Computed values

[r²SCAN+rVV10] a-Sn0.72Ga0.28Ox (remark: a learned potential made the glass; this method failed its lab check; its conductivities tend to be low): Allen-Feldman thermal conductivity at 300 K = 0.840 W/(m K), thermal diffusivity at 300 K = 0.338 mm²/s
[r²SCAN+SOC] TaMoSi2C4 (P3m1), W_Mo, 1 out of 4: substitution energy = 0.0 eV